Calculations on Rb3CeY2O6 (space group C2/m, No. 12) with r2SCAN+U yield an atomic volume of 18 A^3/atom.

With r2SCAN with HSE06 band edges, we obtain for oxygen on the fluorine site (O_F) in Sc(TeO3)F (space group Pnna, No. 52) (remark: further charges may be stable) a ZPL energy for electron capture by the 0 charge state of 3.46 eV, a relaxation energy for electron capture in charge state 0 of 1.33 eV, an average phonon energy ⟨ħω⟩ for electron trapping at a defect of charge 0 of 55 meV, a S (Huang–Rhys, lower bound) for e⁻ capture at q = 0 of 24.4, a classical ΔE_b for nonradiative electron capture at charge 0 of 0.84 eV and a PL peak position for radiative electron capture by the 0 charge state of 2.12 eV.

With r2SCAN+U+rVV10, we obtain for TiSe2O5 (space group C2/c, No. 15) an energy above the hull (EAH) of 69 meV/atom and a density ρ of 4.28 g/cm³.

Calculations on RuHBrCl6 (space group C2, No. 5) with r2SCAN+rVV10 yield an absolute value of eQV_zz/h at the hydrogen nucleus of 0.042 MHz, a highest pure quadrupole resonance frequency of hydrogen of 0.035 MHz, a principal EFG component V_zz at the Br site of 124 ×10²¹ V/m², a quadrupole asymmetry parameter for bromine of 0.00, an absolute value of eQV_zz/h at the bromine nucleus of 926 MHz and a highest pure quadrupole resonance frequency of bromine of 463 MHz.

Calculations on VW14Mo (space group Cmmm, No. 65) with r2SCAN meta-GGA yield a density of states at the Fermi level of 0.35 per eV per atom.

With r2SCAN meta-GGA, we obtain for Hf6RhTe2 (space group P-62m, No. 189) an ε_2^inter(0.5 eV) of 32, an ε_2^inter(0.75 eV) of 46, an ε_2^inter(1 eV) of 29, an ε_2^inter(1.25 eV) of 28, an ε_2^inter(1.5 eV) of 37 and an ε_2^inter(2 eV) of 20.

Calculations on Ga4NP2As (space group P3m1, No. 156) (P3m1 configuration, 40% heteroatomic pairs) with rMS-RPBEl (remark: doubtful: it includes the strain energy of another functional's geometry) yield an energy relative to the P3m1 ordering with 20% unlike pairs of -1.005 meV/atom.

Calculations on InAsTe3 (space group R3m, No. 160) with r2SCAN meta-GGA yield an atomic volume of 31 A^3/atom.

Calculations on La5Os2O12 (space group C2/m, No. 12) with r2SCAN shifted to the HSE06 gap yield a long-wavelength refractive index of 2.33, an optical dielectric constant of 5.44, a n(589 nm) of 1.97, a Δn (long-wavelength limit) of 0.502, a birefringence at a wavelength of 589 nm of 1.132 and a direct-transition absorption onset at α = 1 × 10⁴ cm⁻¹ of 1.68 eV.

With PET-OMat-S (machine-learned potential), we obtain for CuIrPt2Ni4Al8 (space group C2/m) an E_f of -0.7 eV/atom.

Calculations on Hf4Ni3As8 (space group P-4m2, No. 115) with r2SCAN meta-GGA yield a shear elastic modulus of 63 GPa and a Young's modulus E of 165 GPa.

Calculations on SrCaCu2As2 (space group P-3m1, No. 164) with GGA-PBEsol yield an atomic volume of 20 A^3/atom.

With r2SCAN+rVV10, we obtain for NaBiCuBr5 (space group C2/c, No. 15) a shortest Cu–Br bond length of 2.41 Å, a shortest Bi–Br bond length of 2.86 Å and a shortest Na–Br bond length of 2.92 Å.

With r2SCAN meta-GGA, we obtain for Lu2CuO4 (space group I4/mmm, No. 139) (remark: without LO-TO splitting) a highest phonon wavenumber at q = 0 (without LO–TO splitting) of 646 1/cm.

With optB88-vdW, we obtain for 1T-HfSe2 (space group P-3m1, No. 164) a Hill shear modulus of 22.82 GPa, a Young's modulus (Voigt–Reuss–Hill average) of 56.21 GPa, an elastic constant C11 of 119.4 GPa, an elastic constant C12 of 24.86 GPa and an elastic constant C13 of 9.91 GPa.

With PET-OMat-S (machine-learned potential), we obtain for La2ZrNbGe2 (space group Immm) (remark: without LO-TO splitting) a highest phonon wavenumber at q = 0 (without LO–TO splitting) of 204 1/cm.